Compound & Space group & Theory & Electron effective mass for density of states calculations [mₑ] & Electron effective mass in the lightest direction [mₑ] & Maximum directional electron effective mass [mₑ] & Splitting between the lowest and next conduction bands at the conduction band minimum [eV] & m*$_{DOS}$,h [mₑ] & Effective hole mass m$_h$* along the direction of smallest mass [mₑ] \\
\hline
InSnSeCl & Pmn2$_1$ & DFT (r2SCAN) & 0.37 & 0.13 & 0.50 & 0.82 & 0.52 & 0.10 \\